hexagonal close-packed Mg: calculated and measured properties

Entropy at 300 K. Measurements give 32.69 J/(mol K) (standard entropy, 298 K), 32.67 J/(mol K) (standard entropy, 298.15 K) and 7.77 cal/(mol K) (standard entropy, 298 K, heat capacity integration). Calculations give 31.52 J/(K mol Mg) with DFT (PBEsol), 31.42 J/(K mol Mg) with PET-OMAD-S (machine-learned potential), 31.29 J/(K mol Mg) with DFT-LDA and 32.13 J/(K mol Mg) with DFT (PBE).

C11. Experiment gives 60 GPa (hcp, single crystal), 59.4 GPa (hcp, single crystal, 300 K, adiabatic), 58.1 GPa and 59.2 GPa (hexagonal, single crystal, 298 K, adiabatic). Calculations give 56.24 GPa with EAM (force field), 63.2 GPa with HSEsol, 68.3 GPa with r²SCANh, 62.3 GPa with hybrid DFT (HSE06), 61.2 GPa with optB86b-vdW, 73.2 GPa with revPBE+D3, 72.6 GPa with OFR2, 65.52 GPa with DFT (PBEsol), 64.8 GPa with AM05, 76.4 GPa with MS2, 77.7 GPa with LAK, 58.8 GPa with RPBE, 59.1 GPa with optB88-vdW and 67 GPa with DFT-LDA.

Density. Experiment gives 1.74 g/cm³ (hex), 1.738 g/cm³ (at STP) and 1.75 g/cm³ (hexagonal, 293 K). Calculations give 1.8 g/cm³ with r²SCAN+rVV10, 1.764 g/cm³ with DFT (PBE), 1.794 g/cm³ with DFT (r2SCAN), 1.859 g/cm³ with DFT-LDA and 1.794 g/cm³ with DFT (PBEsol).